* orthorhombic AlInN2(010) [wurtzite (10-10)]/monoclinic ScAl3N4(010) [wurtzite (11-20)]: r2SCAN+rVV10 work of separation 1.84 J/m², shortest distance across 1.56 Å, interface dipole 0.40 eV
* AgPdTe3 (P-1): r2SCAN+rVV10 states at the Fermi level per eV per atom of its element (Ag 4d) 0.072, states at the Fermi level per eV per atom of its element (Pd 4d) 0.22, states at the Fermi level per eV per atom of its element (Te 5s) 0.024, states at the Fermi level per eV per atom of its element (Te 5p) 0.47
* orthorhombic Mg2 N3 P1 (Cmc2_1), +1.5% uniaxial strain along [001]: HSE06+BSE binding energy of the lowest direct exciton 0.576 eV, energy of the lowest bright exciton 5.285 eV, reflectance at 589 nm 12.71 %, refractive index at 589 nm 2.108
* tetragonal O6 Sc2 Sr3 (I4/mmm), Sr-on-Sc antisite defect (SrSc): r2SCAN with HSE06 band edges transition level above valence band (+1/0) 0.65 eV, transition level below conduction band (+1/0) 3.40 eV, transition level above valence band (0/-1) 0.84 eV, transition level below conduction band (0/-1) 3.21 eV
* monoclinic Fe3 Mn1 Ni3 Pt1 (Cm): DFT-r2SCAN (remark: not the ground state; doubtful) volume 12.3 Å³ per atom
* cubic Ge1 Pt1 Sr1 (P2_13), dilute P solute: DFT-r2SCAN (remark: it replaces Ge) heat of solution at saturation -0.02 eV, change of volume -7.6 Å³ per solute atom
* cubic Ge1 Mn1 Ru1 V1 (F-43m): DFT-r2SCAN unscreened plasma energy of free electrons 1.95 eV, lowest plasmon 9.82 eV, interband onset 0.90 eV, sunlight absorbed by an opaque piece 40 %, daylight through a 10 nm film 7 %, mean interband ε2 from 800 to 2500 nm 11
* hexagonal Al1 La1 Mn1 Ni3 (P-6m2): DFT-r2SCAN resistivity times mean free path along worst axis 22.9 ×10⁻¹⁶ Ω m², spin polarisation of current -8 %
* Y2Sc4C3Bi3 (C2/c): DFT-r2SCAN field gradient Vzz (Y) 0.83 ×10²¹ V/m², field gradient's asymmetry (Y) 0.55
* a-Al0.61Mg0.23Sr0.16O0.56N0.5: r2SCAN+rVV10 (remark: a learned potential made the glass) electronic dielectric constant 3.61, static dielectric constant 11.2
* trigonal Mo2 S2 Te4 W1 (P3m1): r2SCAN+rVV10 electrons per atom (filled shells, W 5d) 4.8, band centre from the Fermi level (filled shells, W 5d) -4.03 eV, electrons per atom (filled shells, Mo 4d) 5.5, band centre from the Fermi level (filled shells, Mo 4d) -2.30 eV, electrons per atom (filled shells, Te 5s) 1.8, band centre from the Fermi level (filled shells, Te 5s) -11.33 eV
* monoclinic C9H8O2S (P2_1): r2SCAN+rVV10 energy above hull 309 meV/atom, cohesive energy 4.92 eV/atom, density 1.49 g/cm³
* orthorhombic Ba2 S5 Zn1 Zr1 (Cmc2_1): r2SCAN+rVV10 shear modulus 27.5 GPa, Young's modulus 70.1 GPa, Poisson ratio 0.27, density 4.41 g/cm³, hydrostatic bulk modulus 50.8 GPa, universal anisotropy index 0.62
* rhombohedral Bi2 Ge1 S2 Te2 (R3m): rVV10 (remark: doubtful: the gap is so narrow that the bands may be crossed or inverted) calculated smallest direct gap 0.108 eV
* Fr3In2Br9 (R-3c): r2SCAN+rVV10 energy above hull 0.0 meV/atom, density 5.43 g/cm³, formation energy with spin-orbit coupling -1.507 eV/atom
* triclinic Al1 Ga3 La2 N6 (P1): r2SCAN, of the electrons alone, at long wavelengths birefringence 0.089, refractive index 2.476
* δ-GaSe, -2% uniaxial strain along [1-100]: rVV10 lowest optical phonon at the zone centre (negative if imaginary) 11.80 cm⁻¹
* amorphous Ge33Te49S18: r2SCAN+rVV10 (remark: a learned potential made the glass) harmonic heat capacity (100 K) 0.192 J/(g K), harmonic heat capacity (150 K) 0.225 J/(g K), harmonic heat capacity (200 K) 0.242 J/(g K), harmonic heat capacity (250 K) 0.251 J/(g K), harmonic heat capacity (300 K) 0.256 J/(g K), harmonic heat capacity (400 K) 0.262 J/(g K)
* V6Cr5Ru (Immm): r2SCAN + spin-orbit coupling spin magnetisation 0.19 T
* Cr on AlAs(001): DFT-r2SCAN interface energy 1.95 J/m²
* monoclinic In1 S1 Sb1 (Cm): r2SCAN+rVV10 elastic constant (C11) 71.1 GPa, elastic constant (C12) 22.9 GPa, elastic constant (C13) 20.5 GPa, elastic constant (C22) 96.8 GPa, elastic constant (C23) 24.9 GPa, elastic constant (C33) 36.9 GPa
* orthorhombic S4 Sc2 Sr1 (Cmcm): DFT-r2SCAN nearest neighbours (Sc–S) 2.51 Å, nearest neighbours (Sr–S) 2.90 Å
* Mg4RuIrSi2 (P-6m2): DFT-r2SCAN unscreened plasma energy of free electrons 5.31 eV, least unscreened plasma energy over polarisations 1.90 eV, lowest plasmon 16.99 eV, sunlight absorbed by an opaque piece 48 %, width of hyperbolic range 0.14 eV
* tetragonal O6 Rh2 U1 (P4_2/mnm): DFT-r2SCAN formation energy -1.99 eV per atom
* Cr2InB (P63/mmc), on the lattice of Cr2AlB: DFT-PBEsol lowest optical phonon at the zone centre (negative if imaginary) 89.54 cm⁻¹
* LiAlMo2O8 (P-1): DFT-r2SCAN electron Frohlich coupling 6.81, mean longitudinal polar phonon 75 meV
* Im-3m Nb(100) on I41/amd In2S3(001): r2SCAN+rVV10 with HSE06 band edges (remark: this method failed a lab check: a barrier's change between two metals on one substrate) electron barrier 0.100 eV, hole barrier 1.83 eV
* tetragonal O4 Sr1 W1 (P4/nbm), La replacing Sr (LaSr), in the growth that favours it most: r2SCAN with HSE06 band edges (remark: further charges may be stable) formation energy with Fermi level in mid gap -0.96 eV
* As$_{22}$Ba$_{13}$Si$_6$Sn$_8$ (#121), Sn-site Sm: r2SCAN+rVV10 with HSE06 band edges unpaired electrons outside 4f shells (charge +1) 0.00, unpaired electrons outside 4f shells (charge 0) 1, unpaired electrons outside 4f shells (charge -1) 0.00
* SrNiF4 (Cmcm): r2SCAN+U mean Bader charge (Sr) 1.76 e, mean Bader charge (Ni) 1.48 e, mean Bader charge (F) -0.81 e
* RbAgMgSe2 (Cmme): r2SCAN+rVV10 field gradient Vzz (Mg) 0.95 ×10²¹ V/m², field gradient's asymmetry (Mg) 0.12, quadrupole coupling size (Mg) 4.58 MHz, highest NQR line (Mg) 1.37 MHz, field gradient Vzz (Se) 9.64 ×10²¹ V/m², field gradient's asymmetry (Se) 0.64
* tetragonal Fe1 Pd1 Sn2 Ta2 (I-42d): DFT-r2SCAN strongest infrared line 278 cm-1, strongest infrared line's intensity 1368 km/mol, total infrared intensity 3997 km/mol, highest polar longitudinal frequency 314 cm-1